First-principles data

PBEsol+DMFT gives monoclinic Pd2NiGe4 in C2/m, monoclinic an electronic specific heat coefficient Cel/T of 6.811 mJ/(mol K²).

PBEsol+DMFT gives B2 TiNi in Pm-3m, cubic an electronic specific heat coefficient Cel/T of 7.946 mJ/(mol K²).

PBEsol+DMFT gives CrMn2Co in Fm-3m an electronic specific heat coefficient Cel/T of 92.92 mJ/(mol K²).

PBEsol+DMFT gives the (110) facet of cubic Ti2FeIr in Fm-3m, cubic (6.4 Å thick film) an electronic specific heat coefficient Cel/T of 13.184 mJ/(mol K²).

PBEsol+DMFT predicts that infinite-layer SrCuO2 (-0.75% uniaxial strain parallel to [001]) has an electronic specific heat coefficient Cel/T of 2.828 mJ/(mol K²).

PBEsol+DMFT predicts that hexagonal HoFe3Cu2 in P6/mmm, hexagonal has an electronic specific heat coefficient Cel/T of 77.82 mJ/(mol K²).

PBEsol+DMFT predicts that the (11-20) surface of Ru3Co2Ni in P3m1 (3.9 Å film) has an electronic specific heat coefficient Cel/T of 146.52 mJ/(mol K²).

PBEsol+DMFT gives orthorhombic Ta2Al5Co in Cmmm, orthorhombic (remark: not the ground state) an electronic specific heat coefficient Cel/T of 37.008 mJ/(mol K²).

PBEsol+DMFT gives Cr2VWN4 in P3m1 an electronic specific heat coefficient Cel/T of 12.712 mJ/(mol K²).

PBEsol+DMFT predicts that monoclinic TaMoSe4 in Pm, monoclinic has an electronic specific heat coefficient Cel/T of 7.014 mJ/(mol K²).

PBEsol+DMFT gives the (100) surface of ScRhAu2 in I-4m2 (4.0 Å film) an electronic specific heat coefficient Cel/T of 3.800 mJ/(mol K²).

PBEsol+DMFT gives tetragonal ZrMoSi6 in P4/mmm, tetragonal (lattice fixed to that of ZrMoAl6) an electronic specific heat coefficient Cel/T of 18.816 mJ/(mol K²).

PBEsol+DMFT gives HfTiSe2Te2 in P3m1 (at 1.5 GPa) an electronic specific heat coefficient Cel/T of 4.800 mJ/(mol K²).

PBEsol+DMFT gives orthorhombic Cr2Co3Ir3 in Fmmm, orthorhombic (+2.25% uniaxial strain parallel to [100]) an electronic specific heat coefficient Cel/T of 47.128 mJ/(mol K²).

PBEsol+DMFT predicts that PdNi2Ga in P4/mmm has an electronic specific heat coefficient Cel/T of 25.712 mJ/(mol K²).

PBEsol+DMFT gives cubic Nb2MoRu in Fm-3m, cubic an electronic specific heat coefficient Cel/T of 5.636 mJ/(mol K²).